Calculated properties

Sc₂TcSi₂ in C2/m by DFT-r2SCAN => ΔEf -0.8 eV atom⁻¹
TiV3C3 in R3m by DFT-r2SCAN => ΔEf -0.6 eV atom⁻¹
dichromium carbide in Pbcn by DFT-r2SCAN => ΔEf 0.0 eV atom⁻¹
V₅SiC₂ in I4/mcm by DFT-r2SCAN => ΔEf -0.6 eV atom⁻¹
SnAsTe3 in R3m by optB86b-vdW => ΔEf -0.1 eV atom⁻¹
Ba₂AlMoO₆ in I4/mmm by r²SCAN+U => ΔEf -2.9 eV atom⁻¹
Ta₄Ru₅Ga in P4/mmm by DFT-r2SCAN => ΔEf -0.4 eV atom⁻¹
Sc3Ni2Sn4 in C2/m by DFT-r2SCAN => ΔEf -0.5 eV atom⁻¹